According to r²SCAN+D3(BJ), Ti2VW [Fm-3m] has a magnetic moment of 3.04 μB per formula unit.
According to LDA, tetragonal FeMn$_{2}$Ni$_{3}$ [P4mm] (remark: doubtful; another spin order may be lower) has a magnetic moment of 0.7 μB per formula unit.
At the r²SCAN+rVV10 level, trigonal RbAu$_{2}$P [P$\bar{3}$m1] shows a magnetic moment of 0.00 μB per formula unit.
At the r²SCAN+rVV10 level, Ba2AsO [I4/m] shows a magnetic moment of 0.00 μB per formula unit.